Calculated properties

r2SCAN run on wurtzite-stannite Li₂CdGeS₄, evaluated at temperature T = 300 K finished: third-order force as a percentage of the second-order force for classical thermal displacements = 21, four-phonon share of heat-carrying phonon scattering in per cent = 10, Wigner coherence term as a percentage of total κL = 2
r2SCAN run on ordered TiGe₀.₂₅Si₀.₇₅ (P2₁/m), evaluated at temperature T = 300 K finished: third-order force as a percentage of the second-order force for classical thermal displacements = 13, four-phonon share of heat-carrying phonon scattering in per cent = 2, Wigner coherence term as a percentage of total κL = 1
r2SCAN+U run on BaV₃O₈ (P2₁/m), evaluated at temperature T = 300 K finished: third-order force as a percentage of the second-order force for classical thermal displacements = 15
r2SCAN run on Ho₂S₃ (Pnma), evaluated at temperature T = 300 K finished: third-order force as a percentage of the second-order force for classical thermal displacements = 15, four-phonon share of heat-carrying phonon scattering in per cent = 6, Wigner coherence term as a percentage of total κL = 6
r2SCAN+rVV10 run on alpha-GeSe (Pnma), at 600 K finished: third-order force as a percentage of the second-order force for classical thermal displacements = 26, four-phonon share of heat-carrying phonon scattering in per cent = 20, Wigner coherence term as a percentage of total κL = 6
r2SCAN run on Ca₅Al₂Si₂N₈ (Pbcn), evaluated at temperature T = 600 K finished: third-order force as a percentage of the second-order force for classical thermal displacements = 20, four-phonon share of heat-carrying phonon scattering in per cent = 14, Wigner coherence term as a percentage of total κL = 35
r2SCAN run on MgZnSnO4 (Imma), at 300 K finished: third-order force as a percentage of the second-order force for classical thermal displacements = 16, four-phonon share of heat-carrying phonon scattering in per cent = 4, Wigner coherence term as a percentage of total κL = 2
r2SCAN+U run on Mg₂MnWO₆ (R3), evaluated at temperature T = 300 K finished: third-order force as a percentage of the second-order force for classical thermal displacements = 16, four-phonon share of heat-carrying phonon scattering in per cent = 5, Wigner coherence term as a percentage of total κL = 5